compound, space group, functional, result
F1 Fe1 O4 P1, C2/c, r2SCAN+U, 3d orbital population per Fe atom (occupied states) 5.5; E_F-referenced center of mass of the occupied Fe 3d partial DOS -5.67 eV; 3p orbital population per P atom (occupied states) 1.0; E_F-referenced center of mass of the occupied P 3p partial DOS -4.80 eV; 2p orbital population per O atom (occupied states) 4.9; E_F-referenced center of mass of the occupied O 2p partial DOS -2.76 eV
Cs1 O6 Sb1 Te1, P312, r²SCAN, 5p orbital population per Cs atom (occupied states) 6.0; band center ε_5p − E_VBM of occupied Cs states -5.02 eV; 5s orbital population per Sb atom (occupied states) 0.7; band center ε_5s − E_VBM of occupied Sb states -7.49 eV; 5p orbital population per Sb atom (occupied states) 1.1; band center ε_5p − E_VBM of occupied Sb states -3.96 eV
ScAl3Ge3, R-3, r²SCAN, 3d orbital population per Sc atom (occupied states) 1.8; E_F-referenced center of mass of the occupied Sc 3d partial DOS -2.62 eV; 3p orbital population per Al atom (occupied states) 1.9; E_F-referenced center of mass of the occupied Al 3p partial DOS -4.96 eV; 4s orbital population per Ge atom (occupied states) 1.3; E_F-referenced center of mass of the occupied Ge 4s partial DOS -8.93 eV
Mo1 Pd7, I4/mmm, r²SCAN, 4d orbital population per Mo atom (occupied states) 4.9; E_F-referenced center of mass of the occupied Mo 4d partial DOS -3.22 eV; 4d orbital population per Pd atom (occupied states) 9.2; E_F-referenced center of mass of the occupied Pd 4d partial DOS -2.96 eV
Au2 Sn1 Sr1, P63/mmc, r²SCAN, 5d orbital population per Au atom (occupied states) 9.8; E_F-referenced center of mass of the occupied Au 5d partial DOS -4.56 eV; 5s orbital population per Sn atom (occupied states) 1.7; E_F-referenced center of mass of the occupied Sn 5s partial DOS -7.34 eV; 5p orbital population per Sn atom (occupied states) 3.3; E_F-referenced center of mass of the occupied Sn 5p partial DOS -2.85 eV
O3 Pb1 Rb2, Pnma, r²SCAN, 2p orbital population per O atom (occupied states) 5.0; band center ε_2p − E_VBM of occupied O states -1.04 eV
Al2 La3, Immm, r²SCAN, 5d orbital population per La atom (occupied states) 2.3; E_F-referenced center of mass of the occupied La 5d partial DOS -1.34 eV; 4f orbital population per La atom (occupied states) 0.1; E_F-referenced center of mass of the occupied La 4f partial DOS -0.82 eV; 3p orbital population per Al atom (occupied states) 2.1; E_F-referenced center of mass of the occupied Al 3p partial DOS -1.40 eV
La13Sc3, Amm2, r²SCAN, 5d orbital population per La atom (occupied states) 2.4; E_F-referenced center of mass of the occupied La 5d partial DOS -0.97 eV; 4f orbital population per La atom (occupied states) 0.1; E_F-referenced center of mass of the occupied La 4f partial DOS -0.61 eV; 3d orbital population per Sc atom (occupied states) 1.5; E_F-referenced center of mass of the occupied Sc 3d partial DOS -0.72 eV
Mg8Au2In, Imm2, r²SCAN, 5d orbital population per Au atom (occupied states) 9.8; E_F-referenced center of mass of the occupied Au 5d partial DOS -5.22 eV; 5s orbital population per In atom (occupied states) 1.7; E_F-referenced center of mass of the occupied In 5s partial DOS -6.08 eV; 5p orbital population per In atom (occupied states) 4.0; E_F-referenced center of mass of the occupied In 5p partial DOS -2.55 eV
Ba4 Ga3 Sn1, Pmm2, r²SCAN, 5p orbital population per Ba atom (occupied states) 6.0; E_F-referenced center of mass of the occupied Ba 5p partial DOS -14.12 eV; 4s orbital population per Ga atom (occupied states) 1.4; E_F-referenced center of mass of the occupied Ga 4s partial DOS -5.71 eV; 4p orbital population per Ga atom (occupied states) 2.8; E_F-referenced center of mass of the occupied Ga 4p partial DOS -1.49 eV
Ca2 Mg1 Sn1, P4/mmm, r²SCAN, 5s orbital population per Sn atom (occupied states) 1.8; E_F-referenced center of mass of the occupied Sn 5s partial DOS -7.04 eV; 5p orbital population per Sn atom (occupied states) 4.2; E_F-referenced center of mass of the occupied Sn 5p partial DOS -1.69 eV
Ir9 La1 Sc2, R-3m, r²SCAN, 5d orbital population per Ir atom (occupied states) 7.9; E_F-referenced center of mass of the occupied Ir 5d partial DOS -3.23 eV
Tl2HfBr4F2, C2/m, r2SCAN+rVV10, 4p orbital population per Br atom (occupied states) 5.3; band center ε_4p − E_VBM of occupied Br states -1.51 eV; 2p orbital population per F atom (occupied states) 5.5; band center ε_2p − E_VBM of occupied F states -3.69 eV
Ag1 Pd1 Sc1 Y1, P4mm, r²SCAN, 4d orbital population per Y atom (occupied states) 2.1; E_F-referenced center of mass of the occupied Y 4d partial DOS -2.08 eV; 3d orbital population per Sc atom (occupied states) 1.8; E_F-referenced center of mass of the occupied Sc 3d partial DOS -2.01 eV; 4d orbital population per Pd atom (occupied states) 9.3; E_F-referenced center of mass of the occupied Pd 4d partial DOS -3.48 eV
Ba3 Mo1 O9 Ta2, P-3m1, r2SCAN+U, 2p orbital population per O atom (occupied states) 5.0; E_F-referenced center of mass of the occupied O 2p partial DOS -6.05 eV
Mn3GeO4, Pmn21, r2SCAN+U, 2p orbital population per O atom (occupied states) 5.2; band center ε_2p − E_VBM of occupied O states -4.20 eV